Simulation summary

1. tetragonal Mo4V5 (I4/mmm): DFT-r2SCAN volume of the unit cell 255.6 Å³, number of atoms in the cell 18
2. tetragonal CdGeMn (P4/nmm): HSEsol volume of the unit cell 112.4 Å³, number of formula units Z 2, volume per atom 18.73 Å³
3. monoclinic HgSe2Te (C2/m): r2SCAN+D3(BJ) volume of the unit cell (8 atoms) 220.1 Å³, volume per atom 27.52 Å³
4. orthorhombic PtSiZr (Pnma): MACE-MPA-0 (machine-learned potential) volume of the unit cell (12 atoms) 199.1 Å³, volume per atom 16.59 Å³
5. SrCa2Ga (P4/mmm): PET-OMat-S (machine-learned potential) volume of the unit cell 143.5 Å³, number of formula units Z 1
6. Ag2GeSiS4 (Pmn21): DFT-PBEsol volume of the unit cell 335.2 Å³, number of formula units Z 2, volume per atom 20.95 Å³
7. rhombohedral F3GeH4N (R3m): DFT-r2SCAN volume of the unit cell (hexagonal axes, 27 atoms) 447.4 Å³
8. Y2TiN2 (Pbcm): DFT-r2SCAN volume of the unit cell (80 atoms) 1222 Å³, volume per atom 15.28 Å³
9. orthorhombic Co6Fe5Ge (Immm): DFT-r2SCAN volume of the unit cell (Z = 2) 277.0 Å³
10. hexagonal AsTe3Y3 (P63/m): r2SCAN+rVV10 volume of the unit cell 510.0 Å³, number of atoms in the cell 14
11. rhombohedral InNaS2 (R-3m): DFT (LDA) volume of the unit cell (hexagonal axes) 238.8 Å³, number of atoms in the cell 12
12. cubic Co2MnSn (Fm-3m): optB86b-vdW volume of the unit cell 209.6 Å³, number of formula units Z 4
13. chloromagnesite (Cl2Mg): rev-vdW-DF2 volume of the unit cell (hexagonal axes) 199.0 Å³, number of formula units Z 3, volume per atom 22.11 Å³
14. monoclinic CdCu2SSe3Sn (Cm): DFT-PBEsol volume of the unit cell (Z = 2) 370.0 Å³
15. cubic La4Si3 (I-43d): r2SCAN+rVV10 volume of the unit cell (28 atoms) 804.7 Å³
16. TaO (P4/nmm): MS-PBEl volume of the unit cell (Z = 2) 46.03 Å³